DFT results

trigonal CaMgNiF6 (calcium magnesium nickel fluoride) (space group P-31c) | r2SCAN+U | EFG tensor eigenvalue Vzz for Ca -0.69 ×10²¹ V/m² | ηQ(Ca) 0.00 | magnitude of e²qQ/h at the Ca site 0.684 MHz | highest ν_NQR(Ca) 0.147 MHz | EFG tensor eigenvalue Vzz for Mg 0.35 ×10²¹ V/m² | ηQ(Mg) 0.00
tetragonal Hf-Rh-Zn compound Hf3RhZn2 (space group P4/mmm) | r2SCAN | EFG tensor eigenvalue Vzz for Rh -6.18 ×10²¹ V/m² | ηQ(Rh) 0.00 | EFG tensor eigenvalue Vzz for Zn 0.90 ×10²¹ V/m² | ηQ(Zn) 0.00 | magnitude of e²qQ/h at the Zn site 2.66 MHz | highest ν_NQR(Zn) 0.798 MHz
monoclinic CeSe2I2 (space group C2/m) | r2SCAN+rVV10 | EFG tensor eigenvalue Vzz for I -12.9 ×10²¹ V/m² | ηQ(I) 0.76 | magnitude of e²qQ/h at the I site 215 MHz | highest ν_NQR(I) 59.1 MHz
monoclinic Zr-Nb-Rh compound Zr6NbRh2 (space group C2/m) | r2SCAN | EFG tensor eigenvalue Vzz for Nb 6.91 ×10²¹ V/m² | ηQ(Nb) 0.05 | magnitude of e²qQ/h at the Nb site 53.4 MHz | highest ν_NQR(Nb) 8.91 MHz | EFG tensor eigenvalue Vzz for Rh -5.05 ×10²¹ V/m² | ηQ(Rh) 0.07